Simulation summary

According to PBEsol, LuAl₂B₆ (P6/mmm) has an E_form of -0.29 eV per atom.
At the r2SCAN+U level, K₂Tl₂Ni₃Cl₁₀ (I4/mmm) shows an E_form of -1.33 eV per atom.
At the r2SCAN level, Rb₂DyCuSe₃ (R3̄m) shows an E_form of -1.50 eV per atom.
According to rev-vdW-DF2, CdSnBr₄ (C2/m) has an E_form of -1.04 eV per atom.
At the r2SCAN+rVV10 level, CsAsCl₄ (P1̄) shows an E_form of -1.36 eV per atom.
According to r2SCAN+U, CaMn4O5 (R-3m) has an E_form of -2.22 eV per atom.
According to r2SCAN+rVV10, simple cubic elemental bismuth (spin-paired calculation) has an E_form of 0.05 eV per atom.
In experiments on SrSO4 (Pnma), the formation enthalpy is -345.3 kcal/mol (celestite, 298 K). At the r2SCAN+rVV10 level, barite-type strontium sulphate shows an E_form of -2.49 eV per atom.
According to r2SCAN, TlAgF6 (C2) has an E_form of -1.51 eV per atom.
At the LDA level, HfSnO₄ (I4₁/amd) (remark: doubtful: it includes the strain energy of another functional's geometry) shows an E_form of -2.71 eV per atom.
According to r2SCAN, CsLi2TlI4 (P-4m2) has an E_form of -1.31 eV per atom.
At the r2SCAN+rVV10 level, RbRuF₆ (rubidium hexafluororuthenate(V)) (R3̄) shows an E_form of -2.42 eV per atom.